First-principles data

formula; space group; theory; remark; total magnetization per formula unit [μ_B]
CoCrCl6 (cobalt chromium chloride); R-3; SCAN; another spin order may be lower; 1.01